crystal	space group	system	functional	computed E_gap at the surface [eV]
GaAl7O12 (gallium aluminum oxide)	R-3	(10-11) facet, 4 O termination above GaAl3	r2SCAN	4.36
AgZnGaTe3 (silver zinc gallium telluride)	Cm	(010) facet, AgZnGaTe3 termination above AgZnGaTe3	r²SCAN+rVV10	0.51
KAl2(PO4)2(OH)·4H2O	Pba2	(100) surface, ending in H over O	r²SCAN+rVV10	5.62
(001)-oriented CaAsO3 surface	P-1	O (out of AsO2) termination above AsO (out of AsO2) and As	r2SCAN	4.24
TlAgTe	Pnma	(001) surface, ending in Tl over Te	r²SCAN+rVV10	0.84
(001)-oriented perovskite YFO surface	-	2 O termination above O	r²SCAN+U	2.69
Sr2Zr7O16 (strontium zirconium oxide)	R-3	(01-12) facet, O termination above O, O, Zr and Sr	r2SCAN	3.53
rubidium cadmium tribromide (RbCdBr3)	Pnma	(100) facet, Br termination above Rb	r²SCAN+rVV10	2.80
RbGdTe4 (rubidium gadolinium telluride)	P4/nbm	(101) facet, Te termination above Te	r²SCAN+rVV10	0.48